Calculations on BiTaO₄ (bismuth tantalate) (I4₁/a, #88) with HSE yield an electronic dielectric constant of 5.16, a refraction index of 2.27, a linear birefringence of 0.080, a normal-incidence reflectivity from ε∞ of 0.151 and an electronic polarisability of 11.1 Å³ per formula unit. With HSE, we obtain for interstitial O (Oᵢ) in amorphous Nb₂O₅ (mean of the individual site values, EF at the valence band top, Δμ = 0 relative to the O₂ molecule) (remark: this method failed its lab check; a learned potential made the glass) a ΔEf (charge state +1) of -0.84 eV, a ΔEf (charge state 0) of 0.87 eV, a ΔEf (charge state -1) of 3.52 eV and a ΔEf (charge state -2) of 4.91 eV. Calculations on Cs₃Ge₂S₄ (C2/c, #15) with r2SCAN+rVV10 yield an orbital-resolved DOS at EF for Ge 4s (eV⁻¹ per Ge atom) of 0.33, an orbital-resolved DOS at EF for Ge 4p (eV⁻¹ per Ge atom) of 0.35 and an orbital-resolved DOS at EF for S 3p (eV⁻¹ per S atom) of 0.48. With r2SCAN+U+rVV10, we obtain for KNiCoCl₆ (P312, #149) a spin splitting between the valence band edges of 0.26 eV and an energy of the other spin channel's band edge above the conduction band minimum of 0.00 eV. With r2SCAN with HSE06 band edges, we obtain for a Li dopant on a Sr site (Li_Sr) in SrY₂Si₃O₁₀ (P1̄, #2) (under the most favorable growth conditions for the defect) (remark: further charges may be stable) a formation energy in the 0 charge state with the Fermi level at the valence band maximum of 1.87 eV and a formation energy in the -1 charge state with the Fermi level at the valence band maximum of 3.68 eV. With HSE06+SOC, we obtain for p-type carriers in In₅S₅Br (Pmn2₁, #31) a thermoelectric power (TEP) at 900 K with doping of 1e+18 per cubic centimetre of 623 μV K⁻¹, a thermoelectric power (TEP) at 900 K with doping of 1e+19 per cubic centimetre of 425 μV K⁻¹, a thermoelectric power (TEP) at 900 K with doping of 1e+20 per cubic centimetre of 229 μV K⁻¹ and a thermoelectric power (TEP) at 900 K with doping of 1e+21 per cubic centimetre of 59 μV K⁻¹. With r2SCAN+rVV10 shifted to the HSE06 gap, we obtain for Rb₄(O₂)₂Cl (P2/m, #10) a calculated onset–gap separation (E_onset − E_gap) of 0.98 eV, an energy at which direct absorption first reaches 10 per micrometre of 6.34 eV, a direct-transition absorption coefficient α(589 nm) of 0.11 per μm and an ideal solar cell efficiency for a 0.5 μm thick absorber with direct absorption only of 5.9 %. Calculations on PbCN2 (Pnma) with r2SCAN+rVV10 yield a band-gap shift per unit pressure of -24.5 meV/GPa, a calculated volumetric deformation potential of the energy gap of 0.94 eV, a calculated direct-gap volume deformation potential aV of -0.33 eV and an inverse volume compressibility of 38.3 GPa. With r²SCAN, we obtain for Cu3SbS3 (P212121) an inverse volume compressibility of 43.1 GPa. With r2SCAN, by a search for non-collinear orders, we obtain for Rb₂TiIr₃O₁₂ (R3̄m, #166) a M_tot (noncollinear) of 0.00 μB per formula unit. With r²SCAN, we obtain for Ru₄Ga₃Sn (P4/mmm, #123) a L* of 70, a color coordinate a* of -8, a b* (CIELAB color) of -5 and a CIELAB chroma C* of 10. With r2SCAN+SOC, we obtain for NaNS₂O₄F₂ (P2₁/c, #14) a spin splitting ΔEVB of 0.00 meV, a valence-band linear Rashba/Dresselhaus spin-splitting coefficient of 0.00 eV Å, a magnitude of the conduction-band spin splitting of 0.00 meV and a linear spin-splitting coefficient of the conduction band of 0.00 eV Å.